Computed values

Compound	Symmetry	System	Functional	Result	experiment
UFeGa intermetallic	P-62m	-	DFT (r2SCAN)	N(E_F) including spin-orbit coupling 1.19 per eV per atom	-
KVCl6 (potassium vanadium chloride)	F-43m	+1% uniaxial strain along [111]	DFT (PBEsol)	volume per atom 27.6 Å³/atom	-
V4O13P2	P1	-	r2SCAN+U	m_h* (12° from b) 6.3 m0; hole effective mass along a direction 31° from [1−11] 9.6 m0; hole effective mass along a direction 3° from [10−1] 21 m0	-
NaCl-type GaN	-	-	HSEsol+SOC	B_0 265 GPa	bulk modulus 208 GPa (NaCl type, bulk material, high-pressure phase, high-pressure X-ray diffraction)